Calculated properties

We ran r2SCAN on HgCd(CN)₄ (P-43m) and found that its formation energy from the elements is 0.46 eV per atom.
We ran r2SCAN on TlInBi (Imm2) and found that its formation energy from the elements is 0.03 eV per atom.
When NaMg2NSe (P4/mmm) is calculated with r2SCANh, the formation energy from the elements is -0.93 eV per atom.
When NaLaNiRuO₆ (C2/c) is calculated with r2SCAN+U, the formation energy from the elements is -1.97 eV per atom.
We ran r2SCAN on K₂TeS₂ (Cmc2₁) and found that its formation energy from the elements is -0.97 eV per atom.
We ran r2SCAN+rVV10 on ThOS (P4/nmm) and found that its formation energy from the elements is -3.41 eV per atom.
When CsFeI4 (I-4) is calculated with r2SCAN, the formation energy from the elements is -0.89 eV per atom.
We ran PBE on Ti₃NbN₄ (P4/mmm) (remark: doubtful: it includes the strain energy of another functional's geometry) and found that its formation energy from the elements is -1.55 eV per atom.
We ran PBE on Mo2BC (Cmcm) and found that its formation energy from the elements is -0.27 eV per atom.
When Rb₄MgP₂ (R-3m) is calculated with r2SCAN+rVV10, the formation energy from the elements is -0.43 eV per atom.
We ran r2SCAN on Li2CaPbO4 (I-42m) (remark: doubtful: it includes the strain energy of another functional's geometry) and found that its formation energy from the elements is -2.01 eV per atom.
We ran r2SCAN on K₂CoI₄ (I-42m) and found that its formation energy from the elements is -1.09 eV per atom.
We ran r2SCAN+U on Mg₄VO₅ (I4/m) and found that its formation energy from the elements is -2.85 eV per atom.
We ran PBE on CsZnSb (P6₃/mmc) and found that its formation energy from the elements is -0.40 eV per atom.
We ran SCAN on L12 LaSn₃ (Pm-3m) and found that its formation energy from the elements is -0.63 eV per atom. Measurements on it find a formation enthalpy of -60.25 kcal/mol (AuCu3 type, 298 K, DTA).
When NaZnP (F-43m) is calculated with PBEsol, the formation energy from the elements is -0.22 eV per atom.
We ran r2SCAN+rVV10 on Cs₂PdBr₄ (Cmce) and found that its formation energy from the elements is -1.39 eV per atom.
We ran r2SCAN on NiAs2O6 (P-31m) and found that its formation energy from the elements is -1.31 eV per atom.
When Ni₃In₂S₂ (P-3m1) (no spin) is calculated with r2SCAN, the formation energy from the elements is -0.26 eV per atom.
We ran PBE on Mg₂CdAs₂ (P-4m2) and found that its formation energy from the elements is -0.36 eV per atom.
When FeTaO₄ (P2/c) is calculated with r2SCAN, the formation energy from the elements is -2.50 eV per atom.
We ran r2SCAN on UMgPt₂ (Fm-3m) and found that its formation energy from the elements is -0.80 eV per atom.
When BaCrUO₇ (Cmcm) is calculated with r2SCAN+rVV10, the formation energy from the elements is -2.68 eV per atom.
When Co(OH)2 (P212121) is calculated with r2SCAN, the formation energy from the elements is -1.05 eV per atom. When Co(OH)2 (P-3m1) is measured, the formation enthalpy is -539.7 kJ/mol (298 K, pink form).
When Li7NBr4 (Imm2) is calculated with r2SCAN+rVV10, the formation energy from the elements is -1.30 eV per atom.
When RhPtTi₂ (P4/mmm) is calculated with r2SCAN, the formation energy from the elements is -0.84 eV per atom.
We ran r2SCAN on SrCu₂O₄ (Fmmm) and found that its formation energy from the elements is -1.44 eV per atom.
When Cs₃AlH₄I₂ (C2) is calculated with r2SCAN, the formation energy from the elements is -0.86 eV per atom.
When KLa₂PaO₆ (P-3m1) is calculated with r2SCAN, the formation energy from the elements is -3.52 eV per atom.
We ran r2SCAN on ZrP (P6₃/mmc) and found that its formation energy from the elements is -1.45 eV per atom.
When Cs₃Pb₂Br₂Cl₅ (I4/mmm) is calculated with r2SCAN+rVV10, the formation energy from the elements is -1.81 eV per atom.
When WO₃ (I23) is calculated with r2SCAN+rVV10, the formation energy from the elements is -2.33 eV per atom. Experiment gives WO3 (monoclinic, P21/c) a formation enthalpy of -842.7 kJ/mol (298 K).